Calculated properties

compound; symmetry; case; functional; calculated absorption onset relative to the band gap [eV]; RI at 589 nm; refractive-index anisotropy at 589 nm
GeSiB2As4O13; P1; gap: HSE06, wavelength: 589, thickness: 500; an independent-particle absorption spectrum (r²SCAN, shifted to HSE06's gap); 0.06; 1.60; 0.101